First-principles data

Compound, Symmetry, Method, Result
Sc5Sn2As, I4/mcm, r2SCAN meta-GGA, conventional cell volume (32 atoms) 715.2 Å³
tribarium diphosphide, "R-3c, rhombohedral", r2SCAN+rVV10, "volume of the unit cell (hexagonal axes, 30 atoms) 1223 Å³"